First-principles data

We ran r2SCAN+rVV10 on Pa6NCl15 in Im-3m and found that its effective density of valence states at 300 K is 1.5e+20 per cm³, its distance to the next valence band of its spin is 0.00 eV and its distance to the valence top of the other spin is 0.08 eV.
We ran r2SCAN on Sc5ZrCu4 in P4/mmm and found that its resistivity times mean free path along worst axis is 27.8 ×10⁻¹⁶ Ω m².
When YCuSnSe2S in Cc is calculated with r2SCAN, the shortest distance from Cu to its first shell of neighbours is 2.304 Å and the longest distance from Cu to its first shell of neighbours is 2.622 Å.
We ran r2SCAN+rVV10 on C6H18I2N2 in P2_1/c and found that its calculated least direct gap with spin-orbit coupling is 4.64 eV.
We ran r2SCAN on K2NaAgF6 in Fm-3m and found that its formation energy is -2.3 eV/atom.
When Sc5CoBi2 in Pbam is calculated with r2SCAN, the states at the Fermi level is 0.43 per eV per atom.
When Cmcm NiB(111) on Ia-3 La2O3(110) is calculated with r2SCAN+rVV10 with HSE06 band edges (remark: this method failed a lab check: a barrier's change between two metals on one substrate), the electron barrier is 1.66 eV and the hole barrier is 3.25 eV.
When MgZn3F8 in Cm is calculated with r2SCAN, the mean electron effective mass is 0.53 m_e.
When Rb2NaSmCl6 in Fm-3m (lattice fixed to that of Cs2NaSmCl6) is calculated with r2SCAN, the net magnetic moment is 0.5 μB/atom.
We ran r2SCAN on Ca2Co2RhIr2B4 in Fmmm and found that its quadrupole coupling size (Co) is 31.1 MHz, its highest NQR line (Co) is 6.05 MHz, its field gradient Vzz (Rh) is 5.49 ×10²¹ V/m² and its field gradient Vzz (B) is 0.70 ×10²¹ V/m².
We ran r2SCAN on La2NiRh3As4 in P-4m2 and found that its states at the Fermi level is 0.61 per eV per atom.
When MgAu2 in Cmcm is calculated with r2SCAN, the colour CIELAB (L*) is 89, the colour CIELAB (a*) is 0.00, the colour CIELAB (b*) is 8 and the colour CIELAB (C*) is 8.